Simulation summary

formula & functional & remark & result \\
\hline
melt-quenched amorphous Si22.3Ca21.4O37.2N19.2 & r2SCAN with HSE06's shift & a learned potential made the glass & computed optical band gap E_g from the Tauc plot 4.840 eV; RI at 633 nm 1.801 \\
non-crystalline 80Al2O3·20B2O3 & r2SCAN with HSE06's shift & a learned potential made the glass & computed optical band gap E_g from the Tauc plot 5.916 eV; RI at 633 nm 1.650 \\
amorphous Al38Nb30Mg18Hf14 oxide & r2SCAN with HSE06's shift & a learned potential made the glass & computed optical band gap E_g from the Tauc plot 4.449 eV; RI at 633 nm 1.924 \\
non-crystalline Si0.56Al0.44O0.764N0.677 & r2SCAN with HSE06's shift & a learned potential made the glass & computed optical band gap E_g from the Tauc plot 5.108 eV; RI at 633 nm 1.818 \\
non-crystalline B0.42Si0.4Al0.18O0.713N0.658 & r2SCAN with HSE06's shift & a learned potential made the glass & computed optical band gap E_g from the Tauc plot 4.995 eV; RI at 633 nm 1.744 \\
non-crystalline Ge14As6Sb10Te70 & r2SCAN with HSE06's shift & a learned potential made the glass; this method failed a lab check: Tauc gap, between like materials & computed optical band gap E_g from the Tauc plot 0.590 eV \\
amorphous Ge32Se25Te24S19 & r2SCAN with HSE06's shift & a learned potential made the glass; this method failed a lab check: Tauc gap, between like materials & computed optical band gap E_g from the Tauc plot 1.048 eV \\
non-crystalline Ge29Sb12Se37S22 & r2SCAN with HSE06's shift & a learned potential made the glass; this method failed a lab check: Tauc gap, between like materials & computed optical band gap E_g from the Tauc plot 1.376 eV \\
non-crystalline 74HfO2·26MgO & r2SCAN with HSE06's shift & a learned potential made the glass & computed optical band gap E_g from the Tauc plot 5.641 eV; RI at 633 nm 2.017 \\
non-crystalline As29Se71 & r2SCAN with HSE06's shift & a learned potential made the glass; this method failed a lab check: Tauc gap, between like materials & computed optical band gap E_g from the Tauc plot 1.552 eV \\
amorphous Ti39Y35Zr26 oxide & r2SCAN with HSE06's shift & a learned potential made the glass & computed optical band gap E_g from the Tauc plot 4.42 eV; RI at 633 nm 2.182 \\
non-crystalline 64.5TiO2·26.2BaO·9.3Ta2O5 & r2SCAN with HSE06's shift & a learned potential made the glass & computed optical band gap E_g from the Tauc plot 4.334 eV; RI at 633 nm 2.147 \\
non-crystalline 63ZrO2·23SiO2·14BaO & r2SCAN with HSE06's shift & a learned potential made the glass & computed optical band gap E_g from the Tauc plot 5.294 eV; RI at 633 nm 1.958 \\
non-crystalline 73.9Al2O3·26.1SiO2 & r2SCAN with HSE06's shift & a learned potential made the glass & computed optical band gap E_g from the Tauc plot 5.673 eV; RI at 633 nm 1.659 \\
amorphous Zr45Ta37Ti18 oxide & r2SCAN with HSE06's shift & a learned potential made the glass & computed optical band gap E_g from the Tauc plot 4.580 eV; RI at 633 nm 2.174 \\
non-crystalline 59.1HfO2·13.6Al2O3·27.3ZrO2 & r2SCAN with HSE06's shift & a learned potential made the glass & computed optical band gap E_g from the Tauc plot 5.327 eV; RI at 633 nm 2.045 \\
non-crystalline Si0.71B0.2Al0.09O1.349N0.337 & r2SCAN with HSE06's shift & a learned potential made the glass & computed optical band gap E_g from the Tauc plot 5.762 eV; RI at 633 nm 1.584 \\
non-crystalline 43Ta2O5·38.5HfO2·13.3ZnO·5.2Nb2O5 & r2SCAN with HSE06's shift & a learned potential made the glass & computed optical band gap E_g from the Tauc plot 4.576 eV; RI at 633 nm 2.107 \\
non-crystalline (ZrO2)0.62(HfO2)0.38 & r2SCAN with HSE06's shift & a learned potential made the glass & computed optical band gap E_g from the Tauc plot 5.17 eV; RI at 633 nm 2.156 \\
non-crystalline 46.2Ta2O5·24.8Y2O3·29.1ZrO2 & r2SCAN with HSE06's shift & a learned potential made the glass & computed optical band gap E_g from the Tauc plot 4.943 eV; RI at 633 nm 2.099 \\
non-crystalline 43.9SiO2·15.6Al2O3·28.9MgO·11.6ZrO2 & r2SCAN with HSE06's shift & a learned potential made the glass & computed optical band gap E_g from the Tauc plot 5.816 eV; RI at 633 nm 1.658 \\
non-crystalline 58.7Ta2O5·28.6SiO2·12.7GeO2 & r2SCAN with HSE06's shift & a learned potential made the glass & computed optical band gap E_g from the Tauc plot 4.815 eV; RI at 633 nm 1.948 \\
non-crystalline Si0.63Y0.37O1.064N0.501 & r2SCAN with HSE06's shift & a learned potential made the glass & computed optical band gap E_g from the Tauc plot 4.831 eV; RI at 633 nm 1.868 \\
non-crystalline Ga12Ge11As28Se49 & r2SCAN with HSE06's shift & a learned potential made the glass; this method failed a lab check: Tauc gap, between like materials & computed optical band gap E_g from the Tauc plot 1.334 eV \\
non-crystalline 25.8Al2O3·44HfO2·30.2BaO & r2SCAN with HSE06's shift & a learned potential made the glass & computed optical band gap E_g from the Tauc plot 5.692 eV; RI at 633 nm 1.812 \\
amorphous Si75B13Al12 oxynitride with 16% N & r2SCAN with HSE06's shift & a learned potential made the glass & computed optical band gap E_g from the Tauc plot 6.104 eV; RI at 633 nm 1.535 \\
non-crystalline 54Ta2O5·35Lu2O3·11Al2O3 & r2SCAN with HSE06's shift & a learned potential made the glass & computed optical band gap E_g from the Tauc plot 4.889 eV; RI at 633 nm 2.034 \\
non-crystalline 72.2HfO2·24.7MgO·3.1Lu2O3 & r2SCAN with HSE06's shift & a learned potential made the glass & computed optical band gap E_g from the Tauc plot 5.419 eV; RI at 633 nm 2.018 \\
non-crystalline 82.3SiO2·13.5TiO2·4.2Al2O3 & r2SCAN with HSE06's shift & a learned potential made the glass & computed optical band gap E_g from the Tauc plot 4.694 eV; RI at 633 nm 1.550 \\
amorphous Si79B21 oxynitride with 22% N & r2SCAN with HSE06's shift & a learned potential made the glass & computed optical band gap E_g from the Tauc plot 5.914 eV; RI at 633 nm 1.574 \\
non-crystalline 47.1Y2O3·52.9HfO2 & r2SCAN with HSE06's shift & a learned potential made the glass & computed optical band gap E_g from the Tauc plot 5.45 eV; RI at 633 nm 2.007 \\
amorphous Ta69Al31 oxide & r2SCAN with HSE06's shift & a learned potential made the glass & computed optical band gap E_g from the Tauc plot 4.839 eV; RI at 633 nm 1.989 \\